Simulation summary

Hf3Sn in Pm-3m, no. 221, lattice parameters set to Ti3Sn values
functional: HISS
DOS near E_F (about ±0.2 eV): 0.577 states/eV per atom
average electron speed at the Fermi level: 3.936 10⁵ m/s

ErPdIn in P-62m, no. 189
functional: r2SCAN
ε_2 at 3 eV excluding the intraband (Drude) term: 10
ε_2 at 5 eV excluding the intraband (Drude) term: 6.9

ScAl4N5 in I-4m2
functional: SCAN
remark: doubtful
hole eff. mass (directional harmonic avg.): 1.320 m_0

Y3Mg3RhAu2 in P-62m
functional: r2SCAN
bulk modulus: 78 GPa

Sr24Nb15VO64 in R3m, no. 160
functional: r2SCAN
calculated density: 4.69 g cm⁻³
formation energy ΔE_cp relative to the most competing phases: 60 meV atom⁻¹
E_coh per atom: 6.27 eV/atom

MgSe2 in C2/m
functional: r²SCAN+rVV10
electron effective mass m_e* at 10° to [10−1]: 0.047 m_0
electron effective mass m_e* at 5° to [101]: 0.25 m_0
conduction-band effective mass along b: 0.44 m_0

CsBe4(BO3)3 in Pnma, no. 62
functional: r2SCAN
effective mass of electrons: 0.61 m_0

Gd3Lu5Sc2H10O10 in P-4m2, no. 115
functional: HSE06
largest site-resolved magnetic moment: 6.84 μB
saturation magnetic polarisation J_s: 0.00 T
min(E_non-FM) − E_FM: -1 meV per magnetic atom